Calculated properties

Ne₆₃Li (Fm3̄m) by r²SCAN -> formation energy per atom -0.01 eV atom⁻¹
Nb₄Ho₆O₁₅ (P1), temperature: 300 by Boltzmann equation in PET-OMat, on a structure that the potential relaxed and DFT didn't -> direction-averaged lattice thermal conductivity at 300 K from the phonon BTE with a machine-learning interatomic potential 6.85 W m-1 K-1, lattice thermal conductivity along the most conductive direction at 300 K from the Boltzmann transport equation with a machine-learned potential 9.72 W m-1 K-1, LTC in the most thermally resistive direction at 300 K from the phonon Boltzmann equation with MLIP force constants 2.37 W m-1 K-1, anisotropy factor κ_lat(max)/κ_lat(min) at T = 300 K from the BTE with MLIP force constants 4.11, average isotopically pure lattice thermal conductivity at 300 K (BTE, machine-learning potential) 6.86 W m-1 K-1, mean frequency-normalised phonon linewidth at 300 K from MLIP-based Boltzmann transport 1.55 %
Ta4OsSi3 (I4/mcm) by r²SCAN -> blueshift of the highest-frequency Raman-active mode under 1% linear compression 23.7 cm-1
Ca₄GeSe₅(100) (I4), a half layer of GeSe termination above CaSe, from the bulk band edges by HSE -> surface electron affinity χ 2.27 eV
Nb₂ZrYGe₂ (P4mm) by r²SCAN -> room-temperature resistivity 40.0 μΩ-cm
Sn₂Ni₃Cu₂ (R3̄m), fixed Au₂Ni₃Sn₂ cell by HISS+SOC -> calculated energy band gap 0.00 eV
lorandite (TlAsS₂) by r²SCAN+rVV10 -> n(S 3p) per atom summed over filled states 4.5, occupied S 3p band center relative to the valence band maximum -2.51 eV
DyCuSb2 (P4/nmm) by r²SCAN -> resistivity–mean free path product along the worst axis 59.4 ×10⁻¹⁶ Ω m²